Calculated properties

| Crystal | Symmetry | Case | Method | Average Al 2p3/2 screening shift [eV] |
|---|---|---|---|---|
| Al<sub>4</sub>As<sub>4</sub>CdSe | R3m, #160 | element: Al | r²SCAN | 0.68 |